According to MACE-MPA-0 (machine-learned potential), Ni₂TiSnO₆ (space group R3) has a unit cell volume (hexagonal axes, 30 atoms) of 329.3 Å³. At the SevenNet-l3i5 (machine-learned potential) level, GaAlSb₂ (space group R3m) shows a unit cell volume (hexagonal axes) of 359.4 Å³ and a number of formula units Z of 3.